Computed values

Compound	Symmetry	Method	Remark	κ$_{el}$ at 300 K from the Wiedemann–Franz relation [W/m-K]	B/G	Longitudinal sound velocity [km s⁻¹]	Transverse elastic wave velocity v$_t$ [km s⁻¹]	Average sound velocity [km s⁻¹]	Debye temperature θ$_D$ [K]	Minimum phonon thermal conductivity [W/m-K]
AgAuZn2	Fm-3m	DFT-r2SCAN	metallic, and in good metals electrons carry most of the heat	110	4.66	3.70	1.51	1.71	204	0.60
InIrLi$_2$	F$\bar{4}$3m, No. 216	DFT-r2SCAN	metallic, and in good metals electrons carry most of the heat	95	3.05	3.88	1.85	2.08	249	0.68